DFT results

Within HSE06, ordered RbTe$_{0.5}$S$_{0.5}$ (space group Pnma) is found to have a calculated E$_g$ of 2.70 eV.